Task: estimate the r2SCAN+rVV10 result for P6_3/mmc Ti2AlN(0001) grown on I4/mmm SrGa4(112).
Answer: work of separation 2.97 J/m², shortest distance across 2.56 Å and contact potential 1.02 eV

Q: What does r2SCAN+rVV10 give for Fm-3m Ag(100) on Fddd RuGa2(111) (remark: this method failed a lab check: work of separation)?
A: The work of separation is 2.11 J/m².

Q: What does r2SCAN+rVV10 give for I-42d ZnGeP2(110) grown on Fm-3m CaF2(110)?
A: The work of separation is 0.71 J/m², the shortest distance across is 1.92 Å and the interface dipole is 2.25 eV.

Q: What does r2SCAN+rVV10 give for Pm-3m Cu3Au(110) grown on Im-3m Cs(110)?
A: The work of separation is 1.05 J/m², the shortest distance across is 3.13 Å and the contact potential is 2.63 eV.